DFT results

1. La2HfRh3As4 in P-4m2, #115: r2SCAN meta-GGA conventional cell volume (10 atoms) 196.6 Å³, volume per atom 19.66 Å³